Computed values

We ran DFT-HSE06 on CuPd2In3 (space group P4/mmm, tetragonal) and found that its cell volume V is 104.2 Å³ and its number of atoms in the cell is 6.

We ran DFT-PBE on PtPdAu2 (space group P2/m, monoclinic) and found that its cell volume V (Z = 1) is 66.46 Å³.

When HfU3N4 (space group Pm-3m, cubic) is calculated with HISS (remark: doubtful), the cell volume V is 115.6 Å³ and the number of formula units Z is 1.

When Co2AlSi (space group P4/mmm, tetragonal) is calculated with DFT-r2SCAN, the cell volume V is 43.27 Å³, the number of formula units Z is 1 and the volume per atom is 10.82 Å³.